| formula | symmetry | functional | remark | result |
|---|---|---|---|---|
| AlCuTe2 | I-42d, tetragonal | HSEsol | - | cell volume V (Z = 4) 429.1 Å³ |
| CrHf4 | I4/m, tetragonal | HSE12s | - | cell volume (10 atoms) 207.1 Å³ |
| TiZnAg2S2Te2 | Fmm2, orthorhombic | DFT-PBEsol | - | volume of the unit cell 794.4 Å³; number of atoms in the cell 32 |
| Li3PS4 | I-42m, tetragonal | DFT-PBE | - | unit cell volume 320.5 Å³; number of formula units Z 2 |
| NiRhBi6 | Pmc21 | r2SCAN+rVV10 | - | unit cell volume (Z = 2) 422.6 Å³ |
| Nb2Ba4O9 | P63/m, hexagonal | r2SCAN+rVV10 | - | conventional cell volume (30 atoms) 523.8 Å³ |
| InAl2P3 | Imm2 | GFN1-xTB (tight binding) | - | cell volume 275.6 Å³; number of atoms in the cell 12 |
| ReLi2Br5Cl | P1, triclinic | rVV10 | not the ground state | unit cell volume 224.4 Å³; number of atoms in the cell 9 |